DFT results

At the r²SCAN level, Ag$_2$AlBO$_4$ (I$\bar{4}$, No. 82) shows a unit cell volume of 173.8 Å³ and a number of formula units Z of 2.
According to GFN1-xTB (tight binding), NiSi2 (Fm-3m) has a cell volume (12 atoms) of 179.6 Å³.
At the r²SCAN level, TiIrAl (Pnma) shows a unit-cell volume of 184.9 Å³ and a number of formula units Z of 4.
At the r²SCAN level, Ca$_3$Mn$_4$Si$_4$ (I$\bar{4}$3m, No. 217) shows a conventional cell volume (Z = 2) of 436.3 Å³.